* ZnO–SnO₂–MgO glass (58 mol% ZnO, 24 mol% SnO₂, 18 mol% MgO): r2SCAN+rVV10 (remark: a learned potential made the glass) density 5.54 g/cm³
* trigonal Ti₄Al₂N (P3̄m1): SCAN density 4.17 g/cm³, states at Fermi level 0.51 per eV per atom